r²SCAN gives LiIr [R3m] a total magnetic moment of 0.00 μB per formula unit. PBEsol+SOC gives Li₂MgCoN₂ [R3m] (remark: not the ground state) a net magnetic moment per f.u. of 2.55 μ_B. GGA-PBEsol predicts that BaSrFe₂O₆ [P4/mmm] has a total magnetic moment of 7.21 μB per formula unit. r²SCAN gives SrRu₂O₆ [Pnma] a net moment per formula unit of 0.00 μB. r2SCAN+rVV10 gives CuS [F4̄3m] a total magnetic moment of 0.00 μB/formula unit. r²SCAN predicts that Nd₅Ge₃N [P6₃/mcm] (remark: 4f moments left out) has a net moment of 0.00 μB/formula unit. r²SCAN predicts that Li₅AuTa₂Te₈ [P4̄2m] has a net moment per formula unit of 0.00 μB. r2SCANh gives Ti3GeO8 [Amm2] a magnetic moment of 0.00 μB per formula unit. r2SCAN+U gives Sr₁₆Ti₉Tc₇O₄₈ [Fm3̄m] a total spin moment of 3.00 μB per formula unit. AM05 gives Ba₂CuMoSe₆ [I4/m] (remark: another spin order may be lower) a total spin moment per formula unit of 1.25 μB. r2SCAN+rVV10 gives BaBeSi2Te6 [P1] a net magnetisation of 0.00 μB per formula unit. r²SCAN gives MnFe₆Ge₆ [P6/mmm] a net magnetic moment per f.u. of 17.10 μ_B.